First-principles data

According to SevenNet-l3i5 (machine-learned potential), Y2Sc3N5 (space group R-3m) has a volume of the conventional unit cell (hexagonal axes, 30 atoms) of 385.5 Å³ and a volume per atom of 12.85 Å³. According to r2SCAN, KNa2NbO4 (space group I-42m) has a volume of the conventional unit cell of 254.9 Å³ and a number of atoms in the cell of 16. According to r2SCAN+rVV10, TaNb3N4 (space group Cm) has a volume of the conventional unit cell of 172.6 Å³, a number of formula units Z of 2 and a volume per atom of 10.79 Å³. At the r2SCAN+rVV10 level, PbPtO3 (space group R-3) shows a volume of the conventional unit cell (hexagonal axes, 30 atoms) of 465.3 Å³. According to GFN1-xTB (tight binding), GeTi3O8 (space group P312) has a volume of the conventional unit cell of 494.9 Å³, a number of atoms in the cell of 24 and a volume per atom of 20.62 Å³. According to PBEsol, rock salt ZrN has a volume of the conventional unit cell of 93.82 Å³, a number of formula units Z of 4 and a volume per atom of 11.73 Å³. According to PBEsol, In2GaAlSe4 (space group I-4) has a volume of the conventional unit cell of 421.0 Å³, a number of formula units Z of 2 and a volume per atom of 26.31 Å³. According to PBEsol, Hf2Ti2NbC4N (space group Imm2) has a volume of the conventional unit cell of 219.6 Å³, a number of atoms in the cell of 20 and a volume per atom of 10.98 Å³. According to r2SCAN, Li4As2O7 (space group C2) has a volume of the conventional unit cell (26 atoms) of 334.9 Å³. At the PBEsol level, ScTaMnCo (space group P4mm) shows a volume of the conventional unit cell of 57.04 Å³ and a number of atoms in the cell of 4. At the PET-MAD-S 1.6 (machine-learned potential) level, NaLiCl2 (space group P4/mmm) shows a volume of the conventional unit cell of 78.51 Å³, a number of atoms in the cell of 4 and a volume per atom of 19.63 Å³. According to SevenNet-0 (machine-learned potential), Ta3AsP2 (space group Imm2) has a volume of the conventional unit cell (24 atoms) of 398.5 Å³. According to r2SCAN, Lu4Sb3Se (space group Pmm2) has a volume of the conventional unit cell (Z = 1) of 219.7 Å³ and a volume per atom of 27.46 Å³. According to r2SCAN, Hg2Zn2STe3 (space group Pm) has a volume of the conventional unit cell of 235.9 Å³, a number of atoms in the cell of 8 and a volume per atom of 29.49 Å³. According to MACE-MPA-0 (machine-learned potential), RuMoCSi (space group P3m1) has a volume of the conventional unit cell (Z = 1) of 47.69 Å³. According to r2SCAN+D3(BJ), Nb3Si2 (space group P4/mbm) has a volume of the conventional unit cell of 156.4 Å³, a number of atoms in the cell of 10 and a volume per atom of 15.64 Å³. At the MACE-MPA-0 (machine-learned potential) level, Sc2AuGaGe2 (space group Pmm2) shows a volume of the conventional unit cell of 112.0 Å³ and a number of atoms in the cell of 6. At the PET-OMAD-S (machine-learned potential) level, MgCuPCl (space group Pmm2) shows a volume of the conventional unit cell (Z = 1) of 83.79 Å³. According to r2SCAN+D3(BJ)-ATM, GaNbO4 (space group Pnc2) has a volume of the conventional unit cell of 127.0 Å³ and a number of atoms in the cell of 12. At the TPSS level, low quartz (SiO2) shows a volume of the conventional unit cell of 123.3 Å³ and a number of atoms in the cell of 9. At the PBE+D3(BJ) level, CsZn2Al2 (space group I4/mmm) shows a volume of the conventional unit cell of 242.2 Å³, a number of formula units Z of 2 and a volume per atom of 24.22 Å³. At the r2SCAN+rVV10 level, UO2Cl (space group P2_1/m) shows a volume of the conventional unit cell (Z = 2) of 131.6 Å³. At the PBEsol+D3(BJ) level, cubic Mg2Ge shows a volume of the conventional unit cell of 248.2 Å³ and a number of formula units Z of 4. According to r2SCAN, NiCu (space group Fd-3m) has a volume of the conventional unit cell (Z = 8) of 175.4 Å³. According to PET-MAD-S 1.6 (machine-learned potential), Al5P3As2 (space group R3m) has a volume of the conventional unit cell (hexagonal axes) of 643.6 Å³ and a number of atoms in the cell of 30. According to r2SCAN+rVV10, La4Ag3Sb8 (space group I-42m) has a volume of the conventional unit cell (Z = 2) of 830.1 Å³. At the HSE06+D3 level, HfSe2Br2 (space group C2/m) shows a volume of the conventional unit cell of 557.7 Å³ and a number of atoms in the cell of 20. At the rev-vdW-DF2 level, Ge2Sc2Te5 (space group P-3m1) shows a volume of the conventional unit cell of 256.8 Å³, a number of atoms in the cell of 9 and a volume per atom of 28.53 Å³. At the PBEsol level, FeRu2Al (space group R-3m) shows a volume of the conventional unit cell (hexagonal axes, 12 atoms) of 154.2 Å³. At the rev-vdW-DF2 level, ZrWSe2Te2 (space group P2/m) shows a volume of the conventional unit cell (6 atoms) of 151.9 Å³ and a volume per atom of 25.31 Å³. According to PBEsol, Ba2SrS3 (space group P-3m1) has a volume of the conventional unit cell (Z = 1) of 179.8 Å³. According to MACE-MPA-0 (machine-learned potential), MnNbSi2 (space group P2_1) has a volume of the conventional unit cell of 115.2 Å³ and a number of formula units Z of 2.